rhombohedral LiFeCrOsO₆ in R3 by DFT (r2SCAN) → energy of formation -1.72 eV/atom
monoclinic Be₄Al₅Mo₃O₁₆ in Pm by r2SCAN+U → energy of formation -2.91 eV/atom